At the r²SCAN+rVV10 level, In(101) bonded to ZnGa2O4(001) (spinel type) (remark: this method failed a lab check: a work of adhesion's change between two substrates) shows an interfacial work of separation of 0.94 J/m^2, a work of adhesion Wad (at most 2γ_metal) of 0.94 J/m^2 and an equilibrium wetting angle θeq of 35 °. According to r²SCAN+rVV10, La2SiO5(100) [P2_1/c] with a Ca2SiO4(100) [Pnma] overlayer has an interfacial work of separation of 1.16 J/m^2, a shortest film–substrate distance of 2.30 angstrom and an interfacial dipole of -0.333 eV. At the r²SCAN+rVV10 level, P63/m Si3N4(10-10) on R-3c AlF3(11-20) shows an interfacial work of separation of 1.15 J/m^2, a shortest film–substrate distance of 1.71 angstrom and an interfacial dipole of -2.58 eV. According to r²SCAN+rVV10, P4/nmm ZrSiS(001) on C2/c Rb2PaF7(20-1) (remark: this method failed a lab check: work of separation) has an interfacial work of separation of 0.409 J/m^2. According to r²SCAN+rVV10, Ni(111) on TaN-ended TaN(10−11) (tungsten carbide structure) has an interfacial work of separation of 3.77 J/m^2, a work of adhesion Wad (at most 2γ_metal) of 3.77 J/m^2, an equilibrium wetting angle θeq of 58.3 ° and a film–substrate separation of 1.92 angstrom. At the r²SCAN+rVV10 level, MoSi2(001) [I4/mmm] with a CaTi2O4(001) [Cmcm] overlayer shows an interfacial work of separation of 1.96 J/m^2, a shortest film–substrate distance of 1.72 angstrom and a V_CPD of -1.69 eV. According to r²SCAN+rVV10, Tl2PtCl6(110) [Fm-3m] with a SiGe(110) [F-43m] overlayer has an interfacial work of separation of 1.07 J/m^2, a shortest film–substrate distance of 2.11 angstrom and an interfacial dipole of -0.337 eV. At the r²SCAN+rVV10 level, Fe2B(001) [I4/mcm] with a LaNi2(100) [Fd-3m] overlayer shows an interfacial work of separation of 3.84 J/m^2, a shortest film–substrate distance of 2.00 angstrom and a V_CPD of -2.01 eV.